Calculated properties

## Y3Mg2TiS8 (0001) surface (R-3m, rhombohedral), half a layer of Ti termination above Mg, from the bulk band edges
r²SCAN results
surface ionisation energy: 4.40 eV

## Cd2HgO3 (010) surface (Imm2, orthorhombic), 5.4 Å slab
LDA results
surface ionisation energy: 5.82 eV

## Cd2Hg2SSe3 (11-20) surface (P3m1, trigonal), 4.3 Å slab
PBEsol results
surface ionisation energy: 5.70 eV

## Y3AlO6 (Cmc21), (110) surface, ending in O over Y, O and Al, from the bulk band edges
r²SCAN results
surface ionisation energy: 5.47 eV

## BeSnSb2 (I-42d), (110) surface, 14.9 Å film
HSE06 results
surface ionisation energy: 4.85 eV

## skutterudite Co2Ge3S3 (01-12) surface (R-3, rhombohedral), Ge2S2 termination above Co2GeS, from the bulk band edges
HSE06 results
surface ionisation energy: 4.84 eV

## ScInS3 (100) surface (Fddd, orthorhombic)
r²SCAN results
surface ionisation energy: 6.12 eV

## Mn3SiO4F2 (100) surface (Pnma, orthorhombic), 2 F termination above MnO, from the bulk band edges
HSE06 results
surface ionisation energy: 6.64 eV

## La4Ti3O12 (01-12) surface (R-3, rhombohedral), TiO termination above O, from the bulk band edges
HSE06 results
surface ionisation energy: 6.37 eV

## Ca2SnTe3 (11-20) surface (P-3m1, trigonal), 13.4 Å slab
MS1 results
surface ionisation energy: 4.31 eV

## C6H8Cl2CuN2 (20-1) surface (C2/m, monoclinic), Cl termination above 2 H, from the bulk band edges
r2SCAN+rVV10 results
surface ionisation energy: 7.06 eV

## Ca2SbF (Cmce), (001) surface, ending in Sb over Ca, from the bulk band edges
HSE06 results
surface ionisation energy: 4.20 eV

## Sr5Ge2P6 (110) surface (Pbam, orthorhombic), Sr termination above P, Sr and GeP, from the bulk band edges
r2SCAN+rVV10 results
surface ionisation energy: 2.18 eV

## SrSeO4 (strontium selenate) (I41/a, tetragonal), (001) surface
r²SCAN results
surface ionisation energy: 7.51 eV

## double perovskite Ca2InNbO6 (010) surface, O termination above O, from the bulk band edges
HSE06 results
surface ionisation energy: 8.09 eV

## tetragonal scheelite BiVO4 (I41/a), (001) surface
r2SCAN+rVV10 results
surface ionisation energy: 7.46 eV

## La2PbI2 (R-3m), sheet, 1 layer
r2SCAN+D3(BJ) results
surface ionisation energy: 4.53 eV

## FrK2CrO4 (I-42m), (100) surface, 15.9 Å film
r²SCAN results
surface ionisation energy: 2.69 eV

## Ca2Mn3O8 (C2/m), (110) surface, ending in O over O and Ca, from the bulk band edges
HSE06 results
surface ionisation energy: 6.74 eV

## Hg(OH)F (P212121), (001) surface, ending in Hg over OHF, from the bulk band edges
r²SCAN results
surface ionisation energy: 6.66 eV

## NbN (I41md), (103) surface, ending in N over NbN, from the bulk band edges
HSE06 results
surface ionisation energy: 4.02 eV

## Rb2NaMnO4 (P21/m), (010) surface, ending in O over Rb2NaMnO2, from the bulk band edges
r2SCAN+U results
surface ionisation energy: 4.81 eV

## BeSiP2 (I-42d), (101) surface, ending in half a plane of P over Be, from the bulk band edges
HSE06 results
surface ionisation energy: 5.54 eV

## Ac2PtN3 (112) surface (Immm, orthorhombic)
r2SCAN+rVV10 results
surface ionisation energy: 3.19 eV